Within PET-OMAD-S (machine-learned potential), Ta2Co [I4/mcm, #140] (-1.6% axial strain in the [001] direction) is found to have an E_strained − E_unstrained of 2.732 meV atom⁻¹ and a stress along the uniaxial loading direction (positive for tension) of -3.690 GPa. ZrTaCo2Ir2Zn2 [P-4m2, #115] was studied in r²SCAN, where its abs(CQ) for Co equals 5.62 MHz and its Co NQR frequency ν_NQR (highest line) equals 1.14 MHz. Within r²SCAN, CuBO2 [I-42d, #122] (at 600 kelvin) is found to have an a-axis lattice thermal conductivity of 2.9 W/(m K), a κ_lat (b axis) of 2.9 W/(m K) and a κL along c of 3.6 W/(m K). Within r²SCAN, Sc2MnCo3 [P63/mmc] is found to have a main component Vzz of the EFG tensor at Sc of 0.49 ×10²¹ V/m², an asymmetry parameter η of the Sc EFG tensor of 0.00, an abs(CQ) for Sc of 2.63 MHz, a Sc NQR frequency ν_NQR (highest line) of 0.563 MHz, a main component Vzz of the EFG tensor at Mn of -5.60 ×10²¹ V/m² and an asymmetry parameter η of the Mn EFG tensor of 0.00. Within r²SCAN+rVV10, ScSb3S6 [P2_1/m, #11] is found to have a band gap pressure coefficient of -80.7 meV/GPa, a calculated slope of Eg versus the natural logarithm of volume of 2.58 eV, a calculated direct-gap volume deformation potential aV of 2.58 eV and a bulk modulus B of 32.0 GPa. Within r²SCAN, the (100) facet of MgLaPt [P4/nmm, #129] (film 8.4 angstroms in thickness) is found to have an electron work function of 3.10 eV. Within HSE06 + SOC, electrons in the conduction band of Ag2SiP2 [I-42d, #122] is found to have a maximum S²σ/τ at room temperature of 3.4 ×10¹⁰ W/(m K² s), a maximum S²σ/τ at 600 K of 8.0 ×10¹⁰ W/(m K² s) and a maximum S²σ/τ at 900 K of 13 ×10¹⁰ W/(m K² s). Within r²SCAN with HSE06 band edges, a Ti vacancy (V_{Ti}) in SrTiO3 [Imma, #74] (growth conditions giving the lowest defect formation energy) (remark: further charges may be stable; By its imaginary polar vibration the perfect crystal would distort at 0 K, and these numbers are for the undistorted form) is found to have a formation energy with the Fermi level at midgap of 2.89 eV. Within r²SCAN, MgTh8S17 [C2/m, #12] is found to have an energy above the convex hull of 0.0 meV atom⁻¹, an atomisation energy per atom of 6.09 eV/atom, a mass density of 6.37 g cm⁻³ and a formation energy with SOC of -2.265 eV/atom. ordered Mg0.2Zn0.8S [I-4, #82] was studied in r²SCAN+rVV10, where its formation energy from the elements equals -1.10 eV/atom. Na2TaCl6 [P2_1/c, #14] was studied in r²SCAN+rVV10, where its mean atoms-in-molecules (AIM) charge on Na equals 0.89 e, its mean atoms-in-molecules (AIM) charge on Ta equals 2.30 e and its mean atoms-in-molecules (AIM) charge on Cl equals -0.68 e. Within r²SCAN+rVV10, PtTe2F [C2/m, #12] is found to have an elastic stiffness constant C11 of 44.3 GPa, an elastic stiffness constant C12 of 31.1 GPa, an elastic stiffness constant C13 of 12.9 GPa, an elastic stiffness constant C22 of 148 GPa, an elastic stiffness constant C23 of 30.7 GPa and an elastic stiffness constant C33 of 84.5 GPa.